First-principles data

crystal	space group	system	method	theoretical E_gap [eV]	observed
Sn3NiLa	Cmmm	-	r2SCAN	0.00	-
TiCu2PbS4	I222	at 3 gigapascals	PBEsol	0.00	-
Sc3Pt3Al8	C2/m	-	r2SCAN	0.00	-
Mg3Ni9GeC2	P-3m1	-	HSE06	0.00	-
TlNa2PO4	I-42m	-	HSEsol	4.71	-
RuCrBr6	C2/m	-	rev-vdW-DF2	0.00	-
PbFCl-type ZrOS	-	-	GW (G0W0@r2SCAN)	1.85	-
RuSi2Al6	P-62m	on the lattice of RuGa2Al6	HSEsol	0.00	-
Ag5SeF2	Cm	-	r2SCAN	0.00	-
Gd5O10Se2Br3	C2/m	-	HSE06	5.01	-
Zn4NiPtLa2	Amm2	-	HSE06	0.00	-
ZrCdK2Se4	P2/m	-	r2SCAN+rVV10	0.81	-
Y2Sc2CAs2	I4/mmm	on the lattice of Y2Sc2CSb2	r2SCAN	0.00	-
Al8Au2PdZnY4	Cm	+3% uniaxial strain parallel to [001]	mBEEF	0.00	-
GaNiCa4	C2/c	-	r2SCAN	0.00	-
Ti3Mg2O8	P63mc	-	HSE06	4.39	-
SnAg2RaS4	I222	-	HSE06	1.44	-
orthorhombic GeS2	-	-	r2SCAN+rVV10	2.72	GeS2 (phase not stated): band gap 3.4 eV
Pt2RbS3	R-3m	-	HSE06	2.17	-
C17H16Br2N2	P-1	-	r2SCAN+rVV10	3.35	-
ZnTa3N	Cmcm	at 2 gigapascals	HISS	0.00	-
Sr3As2O8	R-3m	-	r2SCAN+rVV10	5.06	-
C16H18ClNO3	P-1	-	HSE06	1.90	-
Mn5NiBr12	C2/m	-	HSE06	3.24	-